First-principles data

[HSE06 with spin–orbit coupling] AlScO3 [R-3], conduction-band electrons: highest power factor normalised by the relaxation time at 300 K = 31 ×10¹⁰ W/(m K² s), highest power factor normalised by the relaxation time at 600 K = 50 ×10¹⁰ W/(m K² s), highest power factor normalised by the relaxation time at 900 K = 60 ×10¹⁰ W/(m K² s)